Simulation summary

According to PET-OMat-S+D3(BJ) (machine-learned potential), monoclinic Be1 Cd5 S3 Te3 (Cm, no. 8) has a volume of the conventional unit cell of 652.8 Å³ and a number of atoms in the cell of 24.
At the r²SCAN+rVV10 level, trigonal Ba3 Cr1 Nb2 O9 (P-3m1, no. 164) shows a volume of the conventional unit cell (Z = 1) of 197.6 Å³.
According to r2SCAN meta-GGA, Ti2TaMoC4 (P2/m) has a volume of the conventional unit cell (8 atoms) of 83.27 Å³.
According to r2SCAN meta-GGA, chalcopyrite MgSiAs2 (I-42d) has a volume of the conventional unit cell of 373.9 Å³ and a number of formula units Z of 4.
According to r2SCAN meta-GGA, orthorhombic In1 Rh1 Zr1 (Pnma, no. 62) has a volume of the conventional unit cell of 232.3 Å³, a number of atoms in the cell of 12 and a volume per atom of 19.36 Å³.
According to r2SCAN meta-GGA, trigonal Ba1 Ga2 Ge1 S6 (P3, no. 143) has a volume of the conventional unit cell of 711.9 Å³ and a number of formula units Z of 3.
At the r2SCAN meta-GGA level, monoclinic Nb3 Ni1 Si3 (C2/m, no. 12) shows a volume of the conventional unit cell of 406.8 Å³ and a number of atoms in the cell of 28.
According to PET-MAD-S 1.6 (machine-learned potential), CuPt-ordered InGaSb$_{2}$ has a volume of the conventional unit cell (hexagonal axes) of 384.1 Å³ and a number of formula units Z of 3.